Simulation summary

Sc7HfO4N4 (space group P4/mmm)
functional: r²SCAN
net moment: 0.00 μB per formula unit

ScCrS3 (space group P6322)
functional: HSE06+D3
total magnetic moment: 0.00 μB/formula unit

BaPt5 (space group P6/mmm)
functional: r²SCAN
total spin moment: 0.00 μB per formula unit

CsPt5GaTe2 (space group P4/mmm)
functional: r2SCAN+rVV10
total spin moment: 0.00 μB/formula unit

ScZrFe4Si4 (space group P4/mmm)
functional: r²SCAN
magnetic moment: 9.98 μB per formula unit

Rb2MnHgCl6 (space group Fm-3m)
functional: r2SCAN+rVV10
remark: not the ground state
total magnetic moment per formula unit: 5.0 μB

rock-salt NdSe (space group Fm-3m)
functional: r²SCAN
remark: other calculations of this phase find no net moment
magnetic moment: 3.62 μB/formula unit

Ge3MoN4 (space group Pmc21)
functional: r²SCAN
magnetic moment: 0.00 μB/formula unit

AlCrF6 (space group R-3)
functional: r2SCAN+U
remark: the magnetic order is undecided
net magnetic moment: 3.00 μB per formula unit

Ca3Ga2Te2O12 (space group I4_1/acd)
functional: r²SCAN
net magnetic moment per formula unit: 0.00 μB

CaTh2I6 (space group P-3m1)
functional: r2SCAN+rVV10
total magnetic moment: 0.00 μB/formula unit

YMn3Ga4O12 (space group Im-3)
functional: PBEsol
remark: not the ground state
total spin moment per formula unit: 12.0 μB